Crystal & Space group & Theory & Result \\
\hline
NbWRhIr & I-4m2 & r2SCAN & unit cell volume (Z = 2) 121.7 Å³ \\
ErPt$_{2}$Zn$_{3}$ & No. 191 & PBEsol & unit cell volume 100.9 Å³; number of formula units Z 1 \\
K2LiMoO3F3 & R3 & PBEsol & volume of the unit cell (hexagonal axes) 449.8 Å³; number of formula units Z 3; volume per atom 14.99 Å³ \\
GeSb$_{2}$Se$_{7}$ & No. 2 & r2SCAN+rVV10 & unit cell volume 594.8 Å³; number of formula units Z 2 \\